First-principles data

According to r2SCAN+rVV10, monoclinic Tl2Pb2Se3 (C2/m) has an elastic shear modulus of 14 GPa and an elastic modulus of 36 GPa. At the DFT-r2SCAN level, orthorhombic Pr2Zn3Ge6 (Cmcm) shows a 4p orbital population per Ge atom (occupied states) of 3.0 and a Ge 4p-band center vs. E_F (occupied states) of -3.34 eV.